DFT results

We ran DFT-r2SCAN on Li on Ga's site in wurtzite GaN [P63mc] and found that its charge-state transition level (0/+) referenced to the VBM is -0.15 eV, its charge-state transition level (−/0) referenced to the VBM is 0.26 eV and its charge-state transition level (2−/−) referenced to the VBM is 0.72 eV. Experimentally, GaN (P63mc) has a defect level above the valence band of 0.75 eV (for Li, acceptor, approximate, from broad PL band assuming conduction band to acceptor recombination, photoluminescence).
When CuAg5As2S8 [C2] (at a pressure of 1 GPa) is calculated with DFT-HSE06, the atomic volume is 21.7 A^3/atom.
When Na2CdZn3AlGaO8 [P1] is calculated with DFT-HSE06, the atomic volume is 12.8 A^3/atom.
When MgCuZn [Imma] is calculated with DFT-r2SCAN, the EFG tensor eigenvalue V_zz for Mg is 0.18 ×10²¹ V/m², the electric field gradient asymmetry η at the magnesium nucleus is 0.30, the magnitude of e²qQ/h at the Mg site is 0.872 MHz, the highest pure quadrupole resonance frequency of magnesium is 0.257 MHz, the EFG tensor eigenvalue V_zz for Cu is -3.28 ×10²¹ V/m² and the electric field gradient asymmetry η at the copper nucleus is 0.16.
When BaRh2(P2O7)2 [P-1] is calculated with DFT-r2SCAN, the second-order elastic constant C11 is 202 GPa, the second-order elastic constant C12 is 34.1 GPa, the second-order elastic constant C13 is 1.5 GPa, the second-order elastic constant C22 is 202 GPa, the second-order elastic constant C23 is 3.6 GPa and the second-order elastic constant C33 is 131 GPa.
When RbLuMnSe3 [Cmcm] is calculated with r2SCAN with spin–orbit coupling, the anisotropy constant K is 0.13 MJ/m³ and the magnetic anisotropy ΔE is 0.13 meV per magnetic atom.
When C16H10BrNO2 [P-1] is calculated with r2SCAN+rVV10, the shortest C–H bond length is 1.08 angstrom, the shortest C–O bond length is 1.21 angstrom, the smallest carbon–carbon separation d_min is 1.34 angstrom, the shortest C–N bond length is 1.41 angstrom and the shortest C–Br bond length is 1.87 angstrom.
We ran r2SCAN with HSE06 band edges on the point defect Pm_Ca in Sr2CaWO6 [P21/c] (remark: further charges may be stable) and found that its ZPL energy for hole capture by the 0 charge state is 4.03 eV, its Franck-Condon shift d_FC for capture of a hole by a center of charge 0 is 0.83 eV, its mean phonon energy E_ph for capture of a hole by the 0 charge state is 82 meV, its lower bound on the electron–phonon coupling strength (Huang–Rhys S) for hole capture at defect charge 0 is 10.2, its classical activation energy for non-radiative capture of a hole by the defect with charge 0 is 3.07 eV and its free-to-bound emission peak (radiative hole capture, initial q = 0) is 3.20 eV.
When rock-salt scandium nitride is calculated with HSE06 with spin–orbit coupling, the undoped Seebeck coefficient at 600 K is -235 μV/K and the undoped Seebeck coefficient at 900 K is -161 μV/K.
We ran MACE-MPA-0 (machine-learned potential) on Pb3SnS2Se2 [R-3m] and found that its minimum optical phonon frequency ω_min at the Γ point (imaginary modes negative) is -25.17 cm-1.
We ran DFT-r2SCAN on Mg2IrAg [P4/mmm] and found that its mean atoms-in-molecules (AIM) charge on Mg is 1.60 e, its mean atoms-in-molecules (AIM) charge on Ir is -2.14 e and its mean atoms-in-molecules (AIM) charge on Ag is -1.05 e.
When Ba3SrCa2 [P4/mmm] is calculated with WC, the formation energy per atom is 0.01 eV atom⁻¹.
When BaMg2(PO4)2 [R-3] is calculated with DFT-r2SCAN, the Ba 5p electron count per atom (filled states) is 6.0, the centroid of the occupied Ba 5p PDOS (E_VBM = 0) is -10.06 eV, the P 3p electron count per atom (filled states) is 1.1, the centroid of the occupied P 3p PDOS (E_VBM = 0) is -4.89 eV, the O 2p electron count per atom (filled states) is 5.2 and the centroid of the occupied O 2p PDOS (E_VBM = 0) is -2.57 eV.
We ran r2SCAN+rVV10 with HSE06 band edges on P41212 SiO2(001) on C2/c LaNbO4(110) and found that its valence band offset ΔE_v (positive if lower in LaNbO4) is -1.17 eV and its conduction band offset ΔE_c (positive if lower in LaNbO4) is 1.12 eV.
When Fe3Rh4Ga [P4/mmm] is calculated with DFT-r2SCAN, the shortest Fe–Rh bond length is 2.59 angstrom and the shortest Rh–Ga bond length is 2.59 angstrom.
When Cu2InAlS4 [I-4] is calculated with PBEsol, with the gap widened to HSE06's, the ε_∞ (scissor-corrected to the HSE06 gap) is 6.5 and the static permittivity ε_s (HSE06-corrected band gap) is 8.9.